According to HSE06, SrMn4O8 (space group R-3m) has a sizes of the largest moments within atomic spheres (Mn) of 4.10 μB.

According to HSE06, Li2FeO3 (space group C2/m) has a sizes of the largest moments within atomic spheres (Fe) of 3.24 μB.

At the HSE06 level, CsTiF4 (space group P4/nmm) shows a sizes of the largest moments within atomic spheres (Ti) of 0.70 μB.

At the HSE06 level, Ba3La7Cr7Ti3O30 (space group P1) shows a sizes of the largest moments within atomic spheres (Cr) of 2.41 μB.